* La4Co2Sn5 (C2/m), 119Sn Mössbauer spectrum: DFT (r2SCAN) average isomer shift relative to CaSnO3 or SnO2 1.93 mm/s